Calculated properties

formula; symmetry; functional; remark; result
Nb2CrPt9; P4/mmm; DFT (r2SCAN); -; total magnetic moment 4.26 μB per formula unit
Al2SnSi2; P-3m1; DFT (r2SCAN); -; net moment m per formula unit 0.00 μ_B
HfTaTe; P4/nmm; DFT (r2SCAN); -; magnetic moment 0.00 μB per formula unit
Tl2CuBrCl3; No. 71; r²SCAN+rVV10; -; total magnetic moment 0.00 μB/formula unit
BaVNiAs2; No. 119; DFT (LDA); another spin order may be lower; total spin moment 1.00 μB/formula unit
ZrFe10Si2; No. 71; DFT (r2SCAN); -; total magnetic moment per formula unit 23.47 μB
Zr3OS5; No. 8; r²SCAN+rVV10; -; total magnetic moment 0.00 μB/formula unit
BaMo2O4; No. 74; SCAN+rVV10; -; net moment m per formula unit 0.00 μ_B